1. monoclinic Sr2InSbP (space group P21/m): r2SCAN+rVV10 density of states at the Fermi level with spin-orbit coupling 0.41 per eV per atom
2. tetragonal ScAg3Au12 (space group P4/mmm): r²SCAN density of states at the Fermi level with spin-orbit coupling 0.35 per eV per atom
3. hexagonal Sc2CSb (space group P63/mmc): r²SCAN density of states at the Fermi level with spin-orbit coupling 0.27 per eV per atom
4. Sn5Po6 (space group C2/m): r2SCAN+rVV10 density of states at the Fermi level with spin-orbit coupling 0.43 per eV per atom
5. rhombohedral Rb4AgU3S8 (space group R-3m): r2SCAN+rVV10 density of states at the Fermi level with spin-orbit coupling 0.27 per eV per atom
6. MnAu6Zn2 (space group C2/c): r²SCAN density of states at the Fermi level with spin-orbit coupling 0.23 per eV per atom
7. tetragonal TaNiRuZn (space group I-4m2): r²SCAN density of states at the Fermi level with spin-orbit coupling 0.32 per eV per atom, cohesion energy calculated with SO coupling 5.23 eV atom⁻¹
8. tetragonal La2MgAg3Sn4 (space group P-4m2): r²SCAN density of states at the Fermi level with spin-orbit coupling 0.32 per eV per atom